| Compound | Symmetry | Method | Remark | Result |
|---|---|---|---|---|
| wurtzite aluminum nitride | - | MEAM (force field) | - | conventional cell volume 41.76 Å³; number of atoms in the cell 4; volume per atom 10.44 Å³ |
| calcium indium nitride (Ca3In2N4) | C2/c | PET-MAD-S 1.6+D3(BJ) (machine-learned potential) | - | conventional cell volume (36 atoms) 558.0 Å³ |
| LiHg2TlS4 | I-42m | LDA | - | conventional cell volume (16 atoms) 377.2 Å³ |
| ilmenite zinc metastannate | - | PBEsol | doubtful | conventional cell volume (hexagonal axes, Z = 6) 343.1 Å³; volume per atom 11.44 Å³ |
| InBPSb | P3m1 | PET-MAD-S 1.6+D3(BJ) (machine-learned potential) | - | conventional cell volume 85.76 Å³; number of formula units Z 1 |
| iron tantalum vanadium oxide (FeTaV2O8) | P1 | r2SCAN+U | - | conventional cell volume 126.5 Å³; number of atoms in the cell 12; volume per atom 10.54 Å³ |
| face-centered cubic zirconium | - | r²SCAN | - | conventional cell volume (4 atoms) 93.31 Å³ |
| ErV2CoH6 | Amm2 | LDA | not the ground state | conventional cell volume (Z = 2) 148.0 Å³ |
| Mg-Ti-Cu-Zn compound MgTiCuZn | F-43m | vdW-DF3-opt1 | - | conventional cell volume 235.9 Å³; number of formula units Z 4 |
| Pt-Cu-Al compound PtCuAl | P-3m1 | HSE06 | - | conventional cell volume (6 atoms) 82.57 Å³; volume per atom 13.76 Å³ |
| WSSe | P-3m1 | PET-OMat-S+D3(BJ) (machine-learned potential) | - | conventional cell volume 225.2 Å³; number of formula units Z 4 |
| gadolinium arsenate (GdAsO4) | I4_1/amd | PBEsol | - | conventional cell volume 322.9 Å³; number of formula units Z 4 |
| Cs2TlAgF6 | Fm-3m | r²SCAN | - | conventional cell volume (40 atoms) 768.4 Å³ |
| ordered Hg0.45Cd0.55Te0.2S0.8 | P-4 | r2SCAN+rVV10 | - | conventional cell volume (40 atoms) 1074 Å³ |
| rubidium potassium cadmium silicide (RbKCdSi) | Amm2 | PET-OMat-S (machine-learned potential) | - | conventional cell volume (16 atoms) 577.7 Å³ |
| CeMg2Si2-type BaPd2As2 | - | PBEsol | - | conventional cell volume (5 atoms) 105.1 Å³ |
| Ca-Mg-Bi compound CaMg2Bi2 | P-3m1 | LDA | - | conventional cell volume (Z = 1) 143.4 Å³; volume per atom 28.68 Å³ |
| nickel antimonide (Ni3Sb) | P6_3/mmc | r²SCAN | - | conventional cell volume (Z = 2) 100.5 Å³; volume per atom 12.56 Å³ |
| Ba2WO3F4 | Cc | r2SCAN+rVV10 | - | conventional cell volume (40 atoms) 616.8 Å³ |
| TaAl | Pm-3m | LDA | - | conventional cell volume (Z = 1) 31.87 Å³ |
| calcium yttrium boride (CaYB4) | P6/mmm | r²SCAN | - | conventional cell volume (6 atoms) 73.40 Å³ |
| Rh3Ni3Ru2Al8 | P4/mmm | HSEsol | - | conventional cell volume (Z = 1) 198.1 Å³ |
| scandium gallium nitride (Sc4Ga3N7) | R-3m | r²SCAN | - | conventional cell volume (hexagonal axes, 42 atoms) 442.2 Å³ |
| sodium lithium gold phosphide (NaLiAu2P2) | P-3m1 | PBE | - | conventional cell volume 120.0 Å³; number of formula units Z 1 |
| GeSc2S4 | R3m | optB88-vdW | - | conventional cell volume (hexagonal axes, Z = 3) 459.3 Å³; volume per atom 21.87 Å³ |
| Mo-Ni-Rh compound Mo6NiRh | Pm-3 | PBEsol | - | conventional cell volume (Z = 1) 116.2 Å³ |
| calcium hafnate (CaHfO3) | R-3 | HSE06 | - | conventional cell volume (hexagonal axes) 406.3 Å³; number of formula units Z 6; volume per atom 13.54 Å³ |
| CsCu3Ge4Si3S12 | P-43n | r2SCAN+rVV10 | - | conventional cell volume 968.3 Å³; number of formula units Z 2; volume per atom 21.05 Å³ |
| Ba7TiSn6O21 | R-3 | HSE06 | - | conventional cell volume (hexagonal axes) 1448 Å³; number of atoms in the cell 105 |
| Mn-Fe-Pt-Ni compound MnFePtNi | P4mm | r²SCAN | - | conventional cell volume (Z = 1) 52.79 Å³ |
| Y6LuGaO | F-43m | rMS-RPBEl | - | conventional cell volume (Z = 4) 960.5 Å³ |
| ordered Sr0.5Ca0.5Al2PtPb | Amm2 | LDA | - | conventional cell volume 428.4 Å³; number of atoms in the cell 20 |